MgMn₂P₂O₈F₂ [P1] by r2SCAN+U -> hole effective mass at 19° from the normal to the ac plane 2.4 m_0, hole effective mass mh* at 11° to the [101] axis 9.3 m_0, hole effective mass mh* at 8° to the [1−1−1] axis 16 m_0
Ba4La2RuSbO12 [C2/m], at 300 K by r2SCAN -> lattice thermal conductivity 1.5 W m⁻¹ K⁻¹, phonon thermal conductivity of the isotopically pure crystal 1.5 W m⁻¹ K⁻¹, lattice thermal conductivity at a crystallite size of 100 nm 1.4 W m⁻¹ K⁻¹, lattice contribution to the thermal diffusivity 0.67 mm²/s, volumetric heat capacity at constant volume 2.18 MJ/(m³ K), specific-heat-weighted anharmonic phonon linewidth in percent of frequency 4.4